Calculated properties

When B3 Pt5 Rh1 (C2/m) is calculated with r²SCAN, the V_zz at the Rh nucleus is 1.63 ×10²¹ V/m².